First-principles data

Within r²SCAN, ZnBeS2 in Pmc21 is found to have a refractive index n_a (E ∥ a) of 2.260, an index of refraction for b-polarized light of 2.285 and a refractive index n_c (E ∥ c) of 2.298.
As₄Ga₄HgS in R3m (at 300 kelvin) was studied in r²SCAN, where its intragranular κ_lat along the a axis (grain size 100 nm) equals 6.2 W/m-K, its intragranular κ_lat along the b axis (grain size 100 nm) equals 6.2 W/m-K and its lattice thermal conductivity along the c axis within a single 100 nm grain equals 1.1 W/m-K.
BaMoO₃ (111) covered by Cr₂AlC (0001) was studied in r2SCAN+rVV10, where its work of separation equals 3.37 J m-2, its closest atomic contact across the interface equals 2.48 Å and its contact potential equals 0.70 eV.
BrCl₃H₂Np₂ in Pm was studied in HSE06, where its calculated minimum direct energy gap equals 3.37 eV.
Within r2SCAN+U+rVV10, La₄O₈Pt in Cmmm is found to have an E_form of -3.01 eV per atom.
Within r²SCAN, Cu₃In in Pmmn is found to have an E_form of -0.01 eV per atom.
P63/mmc Ta3AlC2(0001) on Pnma BeAl2O4(100) was studied in r2SCAN+rVV10 (remark: this method failed a lab check: work of separation), where its work of separation equals 2.30 J m-2.
ScCuZn3 in P21/m was studied in r²SCAN, where its plasma frequency equals 4.50 eV, its RMS Fermi velocity equals 5.63 ×10⁵ m/s, its ρλ equals 14.3 ×10⁻¹⁶ Ω m², its minimum plasma energy ħω_p equals 3.52 eV, its largest principal value of ω_p equals 5.16 eV and its ρ × λ (best axis) equals 10.9 ×10⁻¹⁶ Ω m².
O₈PtS₂Tl in C2/m was studied in HSE06, where its calculated minimum direct energy gap equals 2.90 eV.
A dilute Cu solute in Hf₅Re₂₄ in I4̄3m was studied in r²SCAN, where its solution energy of Cu relative to its pure element equals 0.64 eV, its enthalpy of solution of Cu at saturation equals 0.64 eV, its ΔV_rel(Cu) equals -5.6 Å³ and its change in heat of solution ΔH_sol on going from the elemental reference to saturation equals 0.00 eV.
half-Heusler ZrNiGe in F-43m (temperature: 300, doping: 20) was studied in scattering in proportion to the density of states in r2SCAN with spin-orbit coupling, where its Seebeck coefficient at 300 K and an electron concentration of 10²⁰ cm⁻³ with a scattering rate proportional to the density of states equals -162 uV/K and its thermopower at p = 10²⁰ cm⁻³ and T = 300 K with a scattering rate proportional to the density of states equals 192 uV/K.
Within r2SCAN shifted to the HSE06 gap with spin–orbit coupling, TlLaBr in P-3m1 is found to have a refractive index perpendicular to the c axis at 589 nm of 3.71 and a refractive index at 589 nm for light polarized along c of 3.39.